Calculated properties

Crystal	Space group	Theory	Result
rhombohedral BaCa3C4O12	No. 155	HSE06	calculated direct gap Eg^dir 6.76 eV; calculated E_gap with SO coupling 6.72 eV
orthorhombic TiLaSbS6	No. 26	r2SCAN+rVV10	calculated direct gap Eg^dir 0.66 eV